| Compound | Space group | Case | Method | Remark | Result |
|---|---|---|---|---|---|
| xenotime yttrium phosphate | I4₁/amd, #141 | Zr_Y center | HSE06 | - | transition level above valence band (+1/0) 5.06 eV; transition level below conduction band (+1/0) 2.77 eV; transition level above valence band (0/-1) 7.73 eV |
| Ca2BiSbO6 | R3 | - | r2SCAN | signs depend on the cell's orientation | Pockels coefficient (r33) 6.53 pm/V; Pockels coefficient (r51) 2.66 pm/V; Pockels coefficient (r13) 2.45 pm/V; Pockels coefficient (r11) -0.80 pm/V; Pockels coefficient (r22) 0.64 pm/V; Pockels coefficient (r41) 0.26 pm/V |
| Cs4P3 | Cmcm | - | r2SCAN+rVV10 shifted to the HSE06 gap | - | refractive index at long wavelengths 2.73; electronic permittivity 7.46; refractive index at 589 nm 2.55; birefringence at long wavelengths 0.736; birefringence at 589 nm 0.842; onset of direct absorption at 1 per μm 1.01 eV |
| lanthanum chromium borate (LaCr₃(BO₃)₄) | R32, #155 | at T = 300 K | r2SCAN+U | - | frequency below which heat is carried (50%) 83 cm-1; frequency below which heat is carried (90%) 233 cm-1 |